First-principles data

crystal; method; remark; amorphous limit of thermal conductivity (Cahill–Pohl) at room temperature [W/(m·K)]; κ_min (Cahill-Pohl, high-T limit) [W/(m·K)]; vL [km s⁻¹]; transverse speed of sound [km s⁻¹]
amorphous silicon zirconium calcium oxynitride (Zr/(Si+Zr+Ca) = 0.2, Ca/(Si+Zr+Ca) = 0.07, N/(N+O) = 0.42); r2SCAN+rVV10; a learned potential made the glass; 1.2; 1.5; 6.84; 3.84
amorphous Si–C–N (12 at.% Si, 78 at.% C and 10 at.% N, ρ = 2.851 g/cm³); r2SCAN+rVV10; "a learned potential made the glass; the alloy has partly unmixed"; 1.8; 3.7; 12.5; 7.25
amorphous aluminum hafnium oxynitride (Hf/(Al+Hf) = 0.08, N/(N+O) = 0.5); r2SCAN+rVV10; a learned potential made the glass; 1.4; 1.9; 8.02; 4.38
amorphous Hf₀.₇₄Mg₀.₁₉Al₀.₀₇O₁.₇₈; r2SCAN+rVV10; a learned potential made the glass; 0.98; 1.1; 5.05; 2.66
amorphous Ti₀.₇₄Nb₀.₂Si₀.₀₆O₂.₁; r2SCAN+rVV10; a learned potential made the glass; 1.1; 1.3; 6.06; 3.21
amorphous Si₀.₇₂Al₀.₂₈O₁.₈₆; r2SCAN+rVV10; a learned potential made the glass; 1.1; 1.3; 6.01; 3.58
amorphous Si93Al7 oxynitride with 91% N; r2SCAN+rVV10; a learned potential made the glass; 1.6; 2.4; 9.98; 5.73
amorphous Ga₀.₃Ge₀.₂₅Te₀.₁₂Se₀.₃₃; r2SCAN+rVV10; "a learned potential made the glass; its conductivities tend to be high"; 0.43; 0.44; 3.29; 1.88
amorphous In₀.₁₈Ge₀.₃₁Te₀.₁S₀.₄₁; r2SCAN+rVV10; "a learned potential made the glass; its conductivities tend to be high"; 0.43; 0.44; 3.26; 1.77
amorphous In₀.₆₆Al₀.₃₄O₁.₅; r2SCAN+rVV10; a learned potential made the glass; 0.99; 1.1; 5.34; 2.77
amorphous Al₀.₇₄Hf₀.₂₆O₁.₆₃; r2SCAN+rVV10; a learned potential made the glass; 1.2; 1.5; 6.33; 3.38
amorphous Sb₀.₀₈Te₀.₈₂Se₀.₁; r2SCAN+rVV10; "a learned potential made the glass; its conductivities tend to be high"; 0.23; 0.23; 2.16; 1.15
amorphous Ge23Se46S31; r2SCAN+rVV10; "a learned potential made the glass; its conductivities tend to be high"; 0.25; 0.26; 2.15; 1.15
amorphous Si₀.₀₅Te₀.₅S₀.₄₅; r2SCAN+rVV10; "a learned potential made the glass; its conductivities tend to be high"; 0.26; 0.27; 2.30; 1.20
amorphous Si–C–N (49 at.% Si, 40 at.% C and 11 at.% N, ρ = 2.800 g/cm³); r2SCAN+rVV10; a learned potential made the glass; 1.6; 2.5; 10.3; 6.56
amorphous silicon oxynitride (N/(N+O) = 0.95); r2SCAN+rVV10; a learned potential made the glass; 1.6; 2.5; 10.1; 5.82
amorphous silicon oxynitride (N/(N+O) = 0.56); r2SCAN+rVV10; a learned potential made the glass; 1.5; 2.1; 8.83; 5.15
amorphous Ta₀.₅₂Ga₀.₂₆Bi₀.₂₂O₂.₀₂; r2SCAN+rVV10; a learned potential made the glass; 0.68; 0.72; 3.65; 1.98